Calculations on Lu₄MnS₇ [Cm, #8] with DFT-HSE06 yield a calculated band gap Eg of 1.83 eV.
With r2SCAN with HSE06 band edges, we obtain for a CoCr/zirconia gate stack (remark: a learned potential made the glass; doubtful) a p-type Schottky barrier of 3.711 eV.
With SCAN0, we obtain for InGaAl₂Sb₄ [P-42m, #111] a calculated band gap Eg of 1.53 eV.
With r2SCAN+rVV10, we obtain for NbWS₂Te₂ [P-6m2, #187] (on the lattice of TiWS2Te2) a lowest optical phonon frequency at Γ (imaginary shown as negative) of 27.41 cm-1.